First-principles data

| Crystal | Symmetry | Theory | RPA underestimate of E_coh [eV per atom] |
|---|---|---|---|
| MgB2C2 | Pbcn | derived from diffusion Monte Carlo on cohesion (with LDA's fixed nodes) and from the RPA on formation and cohesion (on r²SCAN's orbitals) | 0.38 |